Calculated properties

Compound & Space group & Method & Result \\
\hline
BiLi9Sb2 & Immm & GGA-PBEsol & unit-cell volume (Z = 2) 420.0 Å³; volume per atom 17.50 Å³ \\
KLa2Te3 & P-3m1 & r2SCAN+rVV10 & unit-cell volume (Z = 1) 219.5 Å³ \\
Ba2Bi3 & C2/m & optPBE-vdW & unit-cell volume (10 atoms) 398.5 Å³ \\
rhombohedral dichromium triselenide & R-3 & r2SCAN+rVV10 & unit-cell volume (hexagonal axes) 603.3 Å³; number of atoms in the cell 30 \\
TaN & P-62m & r²SCAN & unit-cell volume (6 atoms) 68.14 Å³; volume per atom 11.36 Å³ \\
LuSe2Tl & R-3m & PET-OMAD-S (machine-learned potential) & unit-cell volume (hexagonal axes, 12 atoms) 321.0 Å³ \\
AsCaRh & P213 & rMS-RPBEl & unit-cell volume 263.9 Å³; number of formula units Z 4; volume per atom 21.99 Å³ \\
Ni3PtZr4 & Pmm2 & r²SCAN & unit-cell volume (8 atoms) 138.2 Å³; volume per atom 17.28 Å³ \\
Li3S6ScU2 & C2/m & r²SCAN & unit-cell volume 489.1 Å³; number of atoms in the cell 24; volume per atom 20.38 Å³ \\
MoN2V & P63/mmc & GGA-PBE & unit-cell volume (Z = 2) 74.57 Å³ \\
CoPd5 & Cmmm & r²SCAN & unit-cell volume (12 atoms) 173.8 Å³ \\
NbS2Se6W3 & Cm & GFN1-xTB (tight binding) & unit-cell volume 431.4 Å³; number of atoms in the cell 24 \\
Cs2KMoF6 & Fm-3m & HSEsol & unit-cell volume 760.4 Å³; number of atoms in the cell 40 \\
Al3GaGe4Se4 & R-3m & DFT-LDA & unit-cell volume (hexagonal axes) 1683 Å³; number of formula units Z 6 \\
CSe2V2 & R-3m & rVV10 & unit-cell volume (hexagonal axes) 233.9 Å³; number of atoms in the cell 15 \\
BeGdGe & P63/mmc & r²SCAN & unit-cell volume (6 atoms) 110.8 Å³; volume per atom 18.46 Å³ \\
D019 InSc3 & - & r²SCAN & unit-cell volume (8 atoms) 185.1 Å³; volume per atom 23.14 Å³ \\
MoRh6W & P-6m2 & DFT-LDA & unit-cell volume 109.2 Å³; number of formula units Z 1 \\
TiWB2 & Amm2 & vdW-DF-cx & unit-cell volume (Z = 2) 81.53 Å³; volume per atom 10.19 Å³ \\
O8Ti3Zr & Cm & rigid-ion Morse (force field) & unit-cell volume 292.7 Å³; number of formula units Z 2 \\
CuSn4 & Ccce & GGA-PBEsol & unit-cell volume 467.6 Å³; number of formula units Z 4 \\
ordered Si0.25Ge0.75 & P-4m2 & GFN1-xTB (tight binding) & unit-cell volume 94.88 Å³; number of atoms in the cell 4 \\
CrO6PuZn & P-31c & r2SCAN+U & unit-cell volume 205.0 Å³; number of atoms in the cell 18; volume per atom 11.39 Å³ \\
CHfN3Nb3 & I4mm & r²SCAN & unit-cell volume 177.7 Å³; number of formula units Z 2; volume per atom 11.11 Å³ \\
ordered Ba0.75Ca0.25Te & Cmmm & PBEsol+D3(BJ) & unit-cell volume (16 atoms) 602.0 Å³; volume per atom 37.63 Å³ \\
cesium astatide (CsAt) & Pm-3m & r2SCANh & unit-cell volume (Z = 1) 104.7 Å³ \\
Cu2Mn2OTe2 & I4/mmm & r²SCAN & unit-cell volume 256.6 Å³; number of formula units Z 2; volume per atom 18.33 Å³ \\
V6PbGe & P-6m2 & SevenNet-0 (machine-learned potential) & unit-cell volume (Z = 1) 120.0 Å³ \\
Al8P5Sb3 & C2 & HSE & unit-cell volume 788.2 Å³; number of formula units Z 2 \\
jadeite (NaAlSi2O6) & C2/c & GGA-PBE & unit-cell volume 417.4 Å³; number of atoms in the cell 40; volume per atom 10.44 Å³ \\
Hf2S3Se & Pm & r2SCAN+D3(BJ) & unit-cell volume (6 atoms) 138.8 Å³ \\
vanadium sesquisulfide (V2S3) & R-3c & GAM & unit-cell volume (hexagonal axes) 482.4 Å³; number of formula units Z 6 \\